Simulation summary

r2SCAN+rVV10 gives monolayer GaTe contacted by Ti (10-10) (remark: the sheet didn't stay whole) a rigid work of separation of 4.231 J/m^2, a sheet-to-surface distance of 1.564 Å, a contact work function of 3.727 eV and a change in vacuum level upon adsorption of the 2D material of 1.084 eV.
DFT-r2SCAN gives Cs2KNpO5 [No. 71] an E_hull of 29 meV/atom, a cohesive energy per atom of 4.68 eV per atom, a mass density of 5.45 g/cc and a formation energy per atom including spin-orbit coupling of -2.412 eV per atom.
r2SCAN+rVV10 predicts that C3H16Cd2N2O14S3 [No. 2] has a C 2p electron count per atom (filled states) of 3.0, a centroid of the occupied C 2p PDOS (E_VBM = 0) of -4.48 eV, a S 3p electron count per atom (filled states) of 1.2, a centroid of the occupied S 3p PDOS (E_VBM = 0) of -5.83 eV, an O 2p electron count per atom (filled states) of 5.0 and a centroid of the occupied O 2p PDOS (E_VBM = 0) of -2.81 eV.
DFT-r2SCAN predicts that AlTa3N6 [No. 63] has a theoretical smallest valence-to-conduction band separation at the same k-point of 1.65 eV.